DFT results

r2SCAN meta-GGA gives Ti6Ga2As (space group P-62m) a K0 of 135 GPa.

DFT-LDA gives NaScCuAgCl6 (space group R3) a computed E_gap of 1.89 eV.

rVV10 predicts that ordered Ge0.25Sn0.75O2 (space group Pmmm) (remark: doubtful: it includes the strain energy of another functional's geometry) has a formation energy from the elements of -1.75 eV per atom.

DFT (PBEsol) gives Hf2TiTc (space group Fm-3m) a ρ of 11.70 g/cm^3, a formation energy with respect to competing phases of 141 meV per atom and a density of states at the Fermi level of 1.35 per eV per atom.